First-principles data

tetragonal Cl3CsSr, substitutional selenium impurity at the chlorine site (SeCl) (2-fold site), 1/18 substitution by M05-2X → calculated HOMO-LUMO energy gap ΔE_HL 4.468 eV, net spin magnetization integrated over the cell 1 Bohr magnetons
BaPbI, sheet by DFT (PBEsol) → calculated HOMO-LUMO energy gap ΔE_HL 0.020 eV
TaTe4 [C2/c, No. 15], substitutional rhenium impurity at the tantalum site (ReTa), 1/6 substitution by r2SCAN meta-GGA → calculated HOMO-LUMO energy gap ΔE_HL 0.000 eV
CGe2Si13 [Cm, No. 8] by r2SCAN meta-GGA → calculated HOMO-LUMO energy gap ΔE_HL 0.136 eV
Ba2Hf2O7Sr [I4/mmm, No. 139], substitutional lanthanum impurity at the barium site (LaBa), 1/4 substitution by DD-r²SCANH → calculated HOMO-LUMO energy gap ΔE_HL 0.000 eV